GGA-PBEsol gives tetragonal LaGa6AlN8 (space group P-42m) a volume of 12 Å³/atom. BEEF-vdW predicts that cubic HfZr3Ir4As4 (space group P-43m) has a volume of 20 Å³/atom. r²SCAN predicts that triclinic LaNiC (space group P-1) has a volume of 18 Å³/atom. HSE gives triclinic NaCuHgHfSSe3 (space group P1) a volume of 27 Å³/atom. GGA-PBEsol gives Ru2NiAl (space group Fm-3m) a volume of 13 Å³/atom. r²SCAN predicts that hexagonal AuNbSe2 (space group P6_3/mmc) has a volume of 21 Å³/atom. r2SCAN+rVV10 predicts that Lu3Ir (space group Pnma) has a volume of 24 Å³/atom. GGA-PBEsol predicts that rhombohedral MgSn3C4N8 (space group R-3m) has a volume of 14 Å³/atom.